| crystal | space group | case | theory | static ω_min in the supercell (SCPH, r2SCAN-corrected ML potential, T = 300 K) [cm^-1] | static-limit frequency of the lowest-lying mode that doubles the unit cell, from SCPH at 300 K with a machine-learned potential corrected to the r2SCAN level [cm^-1] | static-limit frequency of the softest q = 0 optical phonon at 300 K from SCPH with a machine-learned force field corrected to r²SCAN [cm^-1] | lowest optical ω_static(Γ), if polar (SCPH, 300 K, r2SCAN-corrected MLP) [cm^-1] | degree of anharmonicity at 300 K with zero-point vibrations included (SCPH, ML potential corrected to r2SCAN) | vibrational free energy at 300 K from SCPH with an r2SCAN-corrected potential [meV/atom] |
|---|---|---|---|---|---|---|---|---|---|
| Cs2PbSi | I-42d, #122 | temperature: 300 | self-consistent phonons (a learned potential corrected by r²SCAN, on DFT's structure as the potential relaxed it when warm) | 14 | 14 | 22 | 22 | 0.28 | -86.2 |